Simulation summary

DFT-r2SCAN run on Y2NbReN6 (space group #4) finished: calculated density = 7.34 g/cc, E_compound − E_competing phases = 30 meV/atom, cohesive energy = 6.22 eV/atom
r2SCAN+D4 run on CeBiO3(IO3) (space group Pca21) finished: calculated density = 7.45 g/cc, E_compound − E_competing phases = 15 meV/atom
DFT-r2SCAN run on La2AuTl (space group #38) finished: calculated density = 9.28 g/cc, E_compound − E_competing phases = 59 meV/atom, cohesive energy = 3.99 eV/atom, electronic density of states at the Fermi level N(E_F) = 0.79 per eV per atom
r2SCAN+rVV10 run on NaInSe2 (space group #166) finished: calculated density = 5.19 g/cc, E_compound − E_competing phases = -63 meV/atom, cohesive energy = 3.31 eV/atom